DFT results

Q: What does Boltzmann equation in r2SCAN give for Sc3InS6 (space group C2) (temperature: 600)?
A: The Tr(κL)/3 at 600 K from DFT (r2SCAN) and the Boltzmann transport equation is 1.20 W/m·K, the 600 K lattice thermal conductivity (LTC) in the lowest-κ direction from r2SCAN Boltzmann transport calculations is 0.99 W/m·K, the lattice thermal conductivity anisotropy ratio κ_max/κ_min at 600 K (BTE, r2SCAN) is 1.45, the mean ratio of phonon line width to phonon frequency at 600 K (DFT-BTE, r2SCAN) is 5.13 % and the Wigner coherence term as a fraction of the total lattice thermal conductivity at 600 K (r2SCAN, Boltzmann transport) is 34.55 %.